Computed values

We ran PET-OMat-S (machine-learned potential) on CsRb3IrCuC4 (space group P3m1) and found that its volume of the conventional unit cell (Z = 1) is 272.0 Å³.
We ran PET-MAD-S 1.6 (machine-learned potential) on Ba2GaSnAs (space group P2_1/m) and found that its volume of the conventional unit cell is 361.0 Å³ and its number of atoms in the cell is 10.
We ran PBE on CuPt-ordered Ga2PAs and found that its volume of the conventional unit cell (hexagonal axes) is 266.9 Å³, its number of atoms in the cell is 12 and its volume per atom is 22.24 Å³.
We ran HSE06 on TiWPtAl3 (space group Amm2) and found that its volume of the conventional unit cell (Z = 2) is 179.9 Å³ and its volume per atom is 14.99 Å³.
When ScNbSe4 (space group P2) is calculated with r2SCAN+rVV10, the volume of the conventional unit cell is 143.9 Å³ and the number of formula units Z is 1.
When C12H12S4 (space group P21/c) is calculated with HSE06+D3(BJ) (remark: doubtful: the cell isn't fully relaxed), the volume of the conventional unit cell is 1135 Å³, the number of atoms in the cell is 112 and the volume per atom is 10.13 Å³.
When Sr2Ir3Ga (space group R-3m) is calculated with r2SCAN, the volume of the conventional unit cell (hexagonal axes, 18 atoms) is 344.3 Å³.
When Zn2VN3 (space group Cmc2_1) is calculated with LDA, the volume of the conventional unit cell is 263.5 Å³, the number of atoms in the cell is 24 and the volume per atom is 10.98 Å³.
We ran PET-MAD-S 1.6 (machine-learned potential) on PbSiSb2 (space group P3m1) and found that its volume of the conventional unit cell (Z = 1) is 138.7 Å³.
We ran HSE06 on Sr2CoPdN (space group P4/mmm) and found that its volume of the conventional unit cell (5 atoms) is 101.3 Å³ and its volume per atom is 20.26 Å³.
When SrHPO3·H2O (space group P21/c) is calculated with r2SCAN+rVV10, the volume of the conventional unit cell (36 atoms) is 403.9 Å³.
We ran r2SCAN+rVV10 on tetragonal BiOCl (space group P4/nmm) and found that its volume of the conventional unit cell is 111.6 Å³ and its number of atoms in the cell is 6.